{"compound": "Cs2Hg3Po4", "space_group": "C222", "method": "r²SCAN+rVV10", "volume of the conventional unit cell [Å³]": 711.5, "number of formula units Z": 2, "volume per atom [Å³]": 39.53}